Simulation summary

crystal & space group & system & functional & result \\
\hline
half-Heusler HfIrSb & F-43m, cubic & calculated at 300 K & r2SCAN & frequency below which heat is carried in 100 nm grains (50%) 98 cm-1; frequency below which heat is carried in 100 nm grains (90%) 151 cm-1 \\
Sr$_{12}$GdBi$_{10}$Cu$_{12}$ScS$_{36}$ & Pm, monoclinic & - & HSE06 & computed band gap 2.4 eV \\